Computed values

Al1 Ba1 O4 Rh1 [P21/m] / r2SCAN / average volume per atom 13.4 Å^3/atom
Sr3Ga2O6 [I4/mmm], (001) surface, slab: large / the study of adsorption in HSE06 (starting from r2SCAN's structures) / ΔE_ads(CO) at the HSE06 level -0.14 eV
I4 In1 K2 Tl1 [P2/m] / r2SCAN+rVV10 / K–I nearest-neighbor distance 3.48 angstrom / In–I nearest-neighbor distance 3.49 angstrom / Tl–I nearest-neighbor distance 3.50 angstrom
Bi2 Cl1 O4 Y1 [P4/mmm] / r2SCAN + SOC / thermoelectric power of the undoped crystal at 900 K with density-of-states scattering -931 μV K⁻¹
Co1 Fe1 Ni2 [P4/mmm], -2% biaxial strain parallel to (001) / r2SCAN / lowest Γ-point phonon frequency excluding acoustic modes (imaginary reported as negative) 196.3 cm⁻¹
As1 Fe2 N1 Sr1 [Cmcm] / r2SCAN / net spin moment 0.00 μB/atom
C1 La3 Pb1 [Pm-3m] / r2SCAN / K_0 64 GPa
Sb1 Se3 Sn2 Y6 [C2/m] / r2SCAN+rVV10 / reflectance at a wavelength of 450 nm 36 % / reflectance at a wavelength of 550 nm 37 % / reflectance at a wavelength of 633 nm 37 % / reflectance at a wavelength of 650 nm 36 %